Calculated properties

With hybrid DFT (HSE06), we obtain for Hf2TaTiO8 [C222] a cell volume V (24 atoms) of 318.8 Å³ and a volume per atom of 13.28 Å³.
Calculations on CdBi2Se [R-3m] with r²SCAN+rVV10 yield a conventional cell volume (hexagonal axes) of 779.5 Å³ and a number of atoms in the cell of 24.